formula	symmetry	method	cell volume (Z = 2) [Å³]
TiLa4O4Se4	C2/m, #12	DFT-r2SCAN	574.9